r2SCAN+rVV10 run on PdPt2Sn3S3 (Pca21) finished: net moment = 0.00 μB/formula unit